1. TaGa3 (I4/mmm): r2SCAN+rVV10 net moment 0.00 μB/formula unit
2. Ba₃CdTa₂O₉ (barium cadmium tantalate) (No. 164): r2SCAN net magnetic moment 0.00 μB/formula unit
3. RbMnFeF₆ (No. 15): r2SCAN net magnetic moment 0.00 μB per formula unit
4. Rh₃Ag₂In (No. 123): PBEsol (remark: another spin order may be lower) magnetic moment 1.14 μB per formula unit
5. CuAlTe₂ (copper aluminium ditelluride) (No. 122): HSE06 total magnetic moment per formula unit 0.00 μB
6. BiScSe₃ (No. 62): PBE magnetic moment 0.00 μB/formula unit
7. SmThN₂ (No. 166): r2SCAN (remark: 4f moments left out) magnetic moment 0.00 μB per formula unit
8. RuTe2 (Pa-3): optB86b-vdW magnetic moment 0.00 μB per formula unit
9. NaNiNbO₄ (No. 95): r2SCAN magnetic moment 0.00 μB/formula unit
10. CrRuCN (No. 160): PBE (remark: another spin order may be lower) net magnetic moment 1.40 μB/formula unit
11. Cs₄BrF₂ (No. 166): r2SCAN+rVV10 magnetic moment 0.00 μB per formula unit
12. Zr₅Bi₃Sb (No. 193): r2SCAN magnetic moment per formula unit 0.00 μB
13. Ba₃CaLa₂Fe₆O₁₆ (No. 99): r2SCAN+U M_tot per f.u. 0.00 Bohr magnetons
14. Fe₄CoPdMn₂ (No. 139): PBEsol (remark: doubtful; another spin order may be lower) net magnetic moment 5.76 μB/formula unit
15. K₉Eu₃Si₁₂O₃₂F₂ (No. 2): r2SCAN total magnetic moment 6.00 μB per formula unit
16. PdAl3F12 (P-1): r2SCAN (remark: the magnetic order is undecided) magnetic moment 1.00 μB/formula unit